formula & symmetry & system & method & remark & result \\
\hline
Eu2Cu(SO4)2(TeO3)2 & P-1 & (011) surface, ending in half a plane of O over O, half a plane of S, O, half a plane of O and Eu & r2SCAN meta-GGA & - & E$_{vac}$ − E$_{F}$ 8.4 eV \\
Ta$_{3}$Nb$_{4}$Ru & P4/mmm & - & r2SCAN meta-GGA & - & width of the energy range where the principal components of Re ε differ in sign 0.00 eV; average interband contribution to Im(ε) in the 800–2500 nm range 44 \\
a-Zr$_{0.4}$Bi$_{0.34}$Te$_{0.26}$O$_{1.83}$ & - & - & r2SCAN+rVV10 & a learned potential made the glass & c$_{v}$ (harmonic, 500 K) 0.377 J/g·K; c$_{v}$ (harmonic, 600 K) 0.388 J/g·K \\
C$_{11}$H$_{17}$N$_{5}$S$_{2}$ & P$\bar{1}$ & - & r2SCAN+rVV10 & - & C11 18.3 GPa; C12 8.6 GPa; C13 9.8 GPa; C22 24.4 GPa; C23 9.6 GPa; C33 15.6 GPa \\
a-Zr$_{0.36}$Hf$_{0.26}$La$_{0.26}$Mg$_{0.12}$O$_{1.75}$ & - & - & r2SCAN+rVV10 & a learned potential made the glass; this method failed its lab check; its conductivities tend to be low & Allen-Feldman thermal conductivity at 300 K 0.835 W/mK; thermal diffusivity coefficient at 300 K 0.348 mm²/s \\
Ni$_{2}$CuAl & Fm$\bar{3}$m & - & r2SCAN meta-GGA & - & number of 3d electrons per nickel atom in filled states 9.0; occupied Ni 3d band centre relative to E$_{F}$ -2.09 eV; number of 3d electrons per copper atom in filled states 9.7; occupied Cu 3d band centre relative to E$_{F}$ -3.19 eV; number of 3p electrons per aluminum atom in filled states 2.6; occupied Al 3p band centre relative to E$_{F}$ -4.15 eV \\
Ba$_{8}$V$_{7}$O$_{22}$ & C2/m & - & r2SCAN+U & - & Ba RMS displacement per axis at 0 K 0.038 angstrom; V RMS displacement per axis at 0 K 0.039 angstrom; O RMS displacement per axis at 0 K 0.064 angstrom \\
CaCoNiGe$_{2}$ & I$\bar{4}$m2 & - & r2SCAN+rVV10 & - & magnetization M 0.2 μB/atom \\